Computed values

At the r2SCAN level, LaPd5 in #191 shows a unit cell volume of 110.7 Å³ and a number of atoms in the cell of 6.

According to r2SCAN, BaZnSb2O5 in #99 has a unit-cell volume of 144.8 Å³ and a number of formula units Z of 1.

According to PBE, ErPdIn in #189 has a unit cell volume of 195.4 Å³ and a number of formula units Z of 3.

At the LDA level, tellurobismuthite (bismuth(III) telluride) shows a unit cell volume (hexagonal axes) of 497.2 Å³ and a number of formula units Z of 3.

At the PBEsol level, PbSnOF2 in #59 shows a unit cell volume (20 atoms) of 354.1 Å³ and a volume per atom of 17.70 Å³.

At the LDA level, HfZrTa2Si2 in #42 shows a unit cell volume of 396.6 Å³ and a number of formula units Z of 4.

According to r2SCAN, Zr3Ir2Au3 in #189 has a unit cell volume of 149.0 Å³ and a number of atoms in the cell of 8.

According to PBEsol, WGa12 in Im-3 has a volume of the unit cell of 434.1 Å³ and a number of atoms in the cell of 26.

According to TM, CdSnCl6 in #148 has a volume of the conventional unit cell (hexagonal axes, 24 atoms) of 581.2 Å³.

At the PBEsol level, GaAl7N8 in #123 shows a unit cell volume of 134.8 Å³ and a number of atoms in the cell of 16.

At the PBEsol level, Ga2AlN3 in P3m1 shows a cell volume V of 132.8 Å³, a number of formula units Z of 2 and a volume per atom of 11.07 Å³.

At the r2SCAN level, CaCu in #63 shows a cell volume (Z = 4) of 188.8 Å³.

According to SevenNet-l3i5 (machine-learned potential), ScTaIr2 in #6 has a unit cell volume (Z = 1) of 65.87 Å³.

At the r2SCAN level, lithium dihydrogen phosphite in #33 shows a conventional cell volume (28 atoms) of 287.0 Å³.

According to r2SCAN, Sn3C2Ge in #186 has a cell volume V of 238.0 Å³, a number of atoms in the cell of 12 and a volume per atom of 19.84 Å³.

At the HSE06 level, Ga6AlP6As in #160 shows a unit cell volume (hexagonal axes) of 868.3 Å³, a number of formula units Z of 3 and a volume per atom of 20.67 Å³.

According to PBE+D3(BJ), TaMoSSe3 in #156 has a conventional cell volume (Z = 1) of 119.4 Å³.

According to r2SCAN, LiSrEuPoO6 in #7 has a conventional cell volume of 264.8 Å³, a number of atoms in the cell of 20 and a volume per atom of 13.24 Å³.

According to SevenNet-0 (machine-learned potential), Pd4Mg3Al in Im-3m has a cell volume V of 250.0 Å³ and a number of atoms in the cell of 16.

At the Stillinger-Weber (force field) level, Hg4ZnSe2Te3 in #44 shows a volume of the unit cell (20 atoms) of 605.0 Å³ and a volume per atom of 30.25 Å³.

According to rev-vdW-DF2, Bi2AsS2 in #2 has a volume of the conventional unit cell of 281.4 Å³ and a number of formula units Z of 2.

According to r2SCAN, La3Ru4Sn4 in #217 has a volume of the unit cell of 522.3 Å³ and a number of formula units Z of 2.

At the r2SCAN level, PbIn2S4 in #63 shows a conventional cell volume (28 atoms) of 635.9 Å³ and a volume per atom of 22.71 Å³.

According to r2SCAN, AgCuCdSiSe4 in #82 has a volume of the unit cell (Z = 2) of 383.2 Å³ and a volume per atom of 23.95 Å³.